Calculations on Nb6RhNi (Pm-3) with r2SCAN+rVV10 yield a conventional cell volume of 132.4 Å³ and a number of atoms in the cell of 8.
Calculations on Zn2PbGeO6 (R3) with SevenNet-l3i5 (machine-learned potential) yield a conventional cell volume (hexagonal axes, Z = 3) of 344.1 Å³.
Calculations on Cs2RbTaS4 (P21/c) with HSE06 yield a conventional cell volume of 1150 Å³, a number of formula units Z of 4 and a volume per atom of 35.95 Å³.
Calculations on CuHf2Bi3 (P-4m2) with PET-OMat-S (machine-learned potential) yield a conventional cell volume of 143.2 Å³ and a number of atoms in the cell of 6.
Calculations on RbTlAu2I4 (I222) with r2SCAN+D3(BJ) yield a conventional cell volume of 618.2 Å³ and a number of atoms in the cell of 16.
With HSE06, we obtain for yttrium pyrogermanate (C2/m) a conventional cell volume of 309.8 Å³, a number of atoms in the cell of 22 and a volume per atom of 14.08 Å³.
Calculations on gamma-lithium iron(III) oxide with r2SCAN+U yield a conventional cell volume (16 atoms) of 143.2 Å³.
With PBEsol, we obtain for PbTiH4 (R-3m) a conventional cell volume (hexagonal axes, 18 atoms) of 190.6 Å³.
Calculations on Ge6S5 (C2/m) with PET-OMat-S (machine-learned potential) yield a conventional cell volume (Z = 2) of 452.1 Å³.
Calculations on Cs3Pd2Hg7 (I4/mmm) with r2SCAN yield a conventional cell volume (Z = 2) of 862.1 Å³.
With PBEsol, we obtain for K2MgZnF6 (Fm-3m) a conventional cell volume of 517.0 Å³ and a number of formula units Z of 4.
Calculations on iron diboride (P6/mmm) with SevenNet-0 (machine-learned potential) yield a conventional cell volume of 21.55 Å³, a number of atoms in the cell of 3 and a volume per atom of 7.184 Å³.